crystal, space group, functional, calculated widest band gap in the vicinity of the Fermi level [eV], calculated gap between the highest occupied and lowest unoccupied levels [eV]
In2Ga3Al3Sb8, P1, r2SCAN0+SOC, 1.360, 1.360